Computed values

Cu4ZrSi2 in P42/mnm, (211) facet by RPBE (remark: on (211), nearest to Si and Zr) → barrier to splitting adsorbed H2O in RPBE 0.61 eV, transition-state energy for splitting H2O in RPBE -0.05 eV, energy of H2O's fragments side by side in RPBE -0.82 eV